[DFT-PBEsol] Ga4BP5 (space group I-4m2): unit cell volume (Z = 2) = 364.1 Å³